DFT results

[r2SCAN+rVV10] I4/mmm Pt2Si(112) on P-3m1 Ge2Sb2Te5(0001) (remark: this method failed a lab check: work of separation): work of separation = 0.84 J/m²
[r2SCAN+rVV10] C2/c YNbO4(22-1) on I4/mmm Cs2HgO2(101): work of separation = 0.699 J/m², shortest distance across = 2.24 Å, interface dipole = 2.62 eV
[r2SCAN+rVV10] Ag2SiS3(10-1)/hexagonal MoS2(0001): work of separation = 0.24 J/m², shortest distance across = 2.83 Å, interface dipole = 0.25 eV
[r2SCAN+rVV10] BaMg2As2(10-11)/ScAlO3(001): work of separation = 1.07 J/m², shortest distance across = 1.97 Å, interface dipole = -0.60 eV